| crystal | space group | method | result |
|---|---|---|---|
| orthorhombic ZnBe2Hf2 | Cmmm, orthorhombic | DFT-r2SCAN | cell volume V 148.5 Å³; number of formula units Z 2 |
| orthorhombic BiAu | Cmcm, orthorhombic | DFT-PBEsol | cell volume V (8 atoms) 203.5 Å³ |